Formula  Symmetry  System  Theory  Reflectivity R(λ = 589 nm) [%]  Refractive index at 589 nm  Refractive index at 193 nm  Imaginary part of the refractive index at 193 nm
Ti$_4$N$_5$  #87  +5.4% shear, axes [110] and [001]  r2SCAN  39.82  3.553  2.161  1.973